DFT results

La<sub>2</sub>ZnRuO<sub>6</sub> (R-3) was studied in DFT-r2SCAN, where its unit cell volume (hexagonal axes) equals 371.7 Å³ and its number of formula units Z equals 3. Within AM05, calcium fluoride (CaF<sub>2</sub>) (P4<sub>2</sub>/mnm) is found to have a unit cell volume (Z = 2) of 95.94 Å³. Within DFT-PBE, tetragonal SmNi2Zn2 intermetallic (P4/nmm) is found to have a unit cell volume of 165.4 Å³ and a number of atoms in the cell of 10. Within BEEF-vdW, silicon carbide (SiC) (Imm2) is found to have a unit cell volume of 131.8 Å³, a number of atoms in the cell of 12 and a volume per atom of 10.99 Å³. Within PET-OMat-S+D3(BJ) (machine-learned potential), t-zirconia is found to have a unit cell volume of 67.85 Å³ and a number of formula units Z of 2. Within PBE+D3(BJ), 1T-tantalum disulfide is found to have a unit cell volume (Z = 1) of 55.48 Å³. Within r2SCAN+rVV10, Cs2Bi8Se13 (P21/m) is found to have a unit cell volume (Z = 2) of 1433 Å³. Within PET-OMat-S (machine-learned potential), Cs<sub>4</sub>CrSeS<sub>3</sub> (Cm) is found to have a unit cell volume (Z = 2) of 708.2 Å³ and a volume per atom of 39.35 Å³. VCoSi (Pnma) was studied in DFT-PBEsol, where its unit cell volume equals 141.3 Å³ and its number of atoms in the cell equals 12. Pd<sub>2</sub>Co<sub>3</sub>NiSn<sub>8</sub> (P1) was studied in MACE-MPA-0 (machine-learned potential), where its unit cell volume equals 265.6 Å³ and its number of formula units Z equals 1. ruthenium diselenide (RuSe<sub>2</sub>) (P2<sub>1</sub>/m) was studied in r2SCAN+rVV10, where its unit cell volume equals 120.9 Å³ and its number of atoms in the cell equals 6. W<sub>4</sub>Se<sub>5</sub>STe<sub>2</sub> (P1) was studied in rVV10, where its unit cell volume equals 269.2 Å³, its number of formula units Z equals 1 and its volume per atom equals 22.43 Å³.